First-principles data

PET-MAD-S 1.6 (machine-learned potential) predicts that tetragonal HfZrPd₂Cu₂In₂ [#115] has a unit cell volume (8 atoms) of 135.8 Å³.

r2SCAN gives Zr2Mn3Si [P63/mmc] a unit cell volume of 195.0 Å³ and a number of formula units Z of 2.

AM05 predicts that monoclinic Hg₃ZnSe₂TeS [#6] has a unit cell volume (8 atoms) of 226.8 Å³.

r2SCAN predicts that tetragonal ZnIn₂GeO₆ [#123] has a unit-cell volume (10 atoms) of 108.9 Å³.